Q: What does r2SCAN+rVV10 give for FrRbCu2Te2 (Cm)?
A: The energy offset between the first and second valence bands is 0.68 eV.